DFT results

Crystal; Space group; Functional; Result
LiY₂FeO₆; R-3; r2SCAN+U; "electron effective mass in the ab plane 5.7 m_0; electron mass parallel to the c-axis 1.9 m_0"
Na₃Co₅O₁₀; Cm; r2SCAN+U; "conduction-band effective mass at 17° from [101] 13 m_0; conduction-band effective mass at 8° from [10−1] 40 m_0"
Ca₅V₃O₁₃; P6₃/m; r²SCAN; electron mass parallel to the c-axis 4.2 m_0
Na₂WF₆; P4₂/mnm; r2SCAN+U; electron effective mass in the ab plane 21 m_0
Na2Pb3HfS6; C2/m; r²SCAN; "electron effective mass me* at 13° from a 0.42 m_0; me* along b 0.94 m_0; electron effective mass at 13° from the normal to the ab plane 1.6 m_0"
RaMg₂(AsO₄)₂; R-3; r²SCAN; "electron effective mass in the ab plane 0.41 m_0; electron mass parallel to the c-axis 0.46 m_0"
Na₂MgUS₄; P2/m; r²SCAN; "conduction-band effective mass along a 1.8 m_0; me* along b 2.5 m_0; electron effective mass perpendicular to the ab plane 33 m_0"
Rb2KWCl8; P-1; r2SCAN+U+rVV10; "conduction-band effective mass at 12° from [110] 2.9 m_0; CB effective mass me* at 24° from the a* direction 3.9 m_0; electron effective mass perpendicular to the ab plane 41 m_0"
Ba2AgO2Cl; R-3m; r2SCAN+rVV10; "electron effective mass in the ab plane 0.87 m_0; electron mass parallel to the c-axis 8.0 m_0"
C₁₆H₂₀MnN₈O₆; P-1; r2SCAN+rVV10; "effective mass of electrons at an angle of 3° to the crystallographic b axis 1.7 m_0; conduction-band effective mass at 19° from [10−1] 6.6 m_0; conduction-band effective mass at 29° from [101] 20 m_0"
BaGeF₆; R-3m; r²SCAN; "electron effective mass in the ab plane 0.60 m_0; electron mass parallel to the c-axis 0.65 m_0"
TbPaSe₄; C2/m; r2SCAN+rVV10; "me* along b 2.8 m_0; electron effective mass at 2° from the c axis 6.8 m_0"